- ZnGa3As4 [I-42m]: r2SCAN meta-GGA reflectance trough wavelength 710 nm, dip reflectance 13 %
- Pd3Au2Bi [Cmmm]: r2SCAN meta-GGA reflectance trough wavelength 720 nm, dip reflectance 58 %
- CaAg [Pm-3m]: r2SCAN meta-GGA reflectance trough wavelength 720 nm, dip reflectance 59 %
- BaLaNi4Si2 [P-6m2]: r2SCAN meta-GGA reflectance trough wavelength 490 nm, dip reflectance 44 %